First-principles data

Compound, Space group, Case, Theory, Remark, Result
trigonal AlSiCN, "P3m1, trigonal", "neutral missing Al atom, Al-rich regime", r2SCAN, -, defect formation enthalpy ΔHf 8.4 eV
orthorhombic Bi₃Ba₂, "Immm, orthorhombic", -, PBEsol + spin-orbit coupling, -, superconducting gap parameter Δ 0.21 meV; spread in the pairing gap Δ 59 %; London length λL 78 nm; superconducting coherence length 360 nm; phonon-enhanced Sommerfeld coefficient 8.7 mJ/(K² mol of formula units); N_↑(EF) + N_↓(EF) 0.44 per eV per atom
orthorhombic SnCu₂S₃, "Cmc2₁, orthorhombic", -, r2SCAN + spin-orbit coupling, "The undoped crystal's own electrons and holes change the coefficient by 10 μV/K or more up to 10¹⁹ per cm³ at 300 K, up to 10²⁰ at 600 K and up to 10²⁰ at 900 K, and the second set's often at heavier doping and lower temperature too. Those values, of which some even have their sign reversed, hang on the gap, and on giving electrons and holes the same relaxation time. r2SCAN usually makes a gap too narrow. HSE06 gives these bands a gap of 0.70 eV", Seebeck tensor component Saa at 300 K without doping -114 μV K⁻¹; Seebeck tensor component Saa at 600 K without doping -106 μV K⁻¹; Seebeck tensor component Saa at 900 K without doping -114 μV K⁻¹; Seebeck coefficient Sb of the undoped material at 300 K -63 μV K⁻¹; Seebeck coefficient Sb of the undoped material at 600 K -50 μV K⁻¹; Seebeck coefficient Sb of the undoped material at 900 K -49 μV K⁻¹
orthorhombic SnIn₂SiP₄, "Fmm2, orthorhombic", -, r2SCAN, -, interband imaginary permittivity ε″ at 0.5 eV 0.00; interband imaginary permittivity ε″ at 0.75 eV 0.08; interband imaginary permittivity ε″ at 1 eV 3.9; interband imaginary permittivity ε″ at 1.25 eV 15; interband imaginary permittivity ε″ at 1.5 eV 18; interband imaginary permittivity ε″ at 2 eV 9.6
monoclinic Ge₅O₈, "P2₁/c, monoclinic", -, r2SCAN, -, compression modulus 56 GPa
trigonal Bi₂Ba₂Se₅, "P3̄m1, trigonal", -, r2SCAN+rVV10 shifted to the HSE06 gap, -, n∞ 3.09; high-frequency dielectric constant 9.54; refractive index at 589 nm 3.87; optical anisotropy Δn in the long-wavelength limit 0.240; birefringence value (Δn) at λ = 589 nm 0.662; threshold energy for direct absorption of 1 per micrometer 1.71 eV
C18H10Cl8CuF4N2S2, P-1, -, r2SCAN+rVV10, -, stiffness coefficient c11 17.6 GPa; stiffness coefficient c12 7.8 GPa; stiffness coefficient c13 9.7 GPa; stiffness coefficient c22 22.1 GPa; stiffness coefficient c23 8.7 GPa; stiffness coefficient c33 33.1 GPa
PtAuGa4, P4/mmm, -, r2SCAN, -, spectral extent of optical hyperbolicity 0.00 eV; average interband dielectric loss factor ε″ over the 800–2500 nm band 25
Ba3YIrO6, R-3c, -, r2SCAN, -, energy separation between the two highest valence bands 0.00 eV
rhombohedral InNi₂SbO₆(112̄0) surface, "R3, rhombohedral", "terminated by O over O, O and Ni₂InSb, from the bulk band edges", r2SCAN+U, -, surface ionisation energy 7.4 eV
K2B10O14(OH)4·H2O, P-1, -, r2SCAN, -, hole effective mass at 18° from [111̄] 10 m₀; hole effective mass at 20° from [111] 11 m₀; hole effective mass at 23° from [11̄1̄] 18 m₀
monoclinic Zn₃GeF₈, "Cm, monoclinic", -, r2SCAN, -, "electron occupation of the 2p subshell per fluorine atom 5.7; fluorine 2p band centre (filled states only, valence band top at zero) -3.52 eV"